First-principles data

Tl2ZrCl4IBr (Cm) by PBEsol → volume 30.6 Å3/atom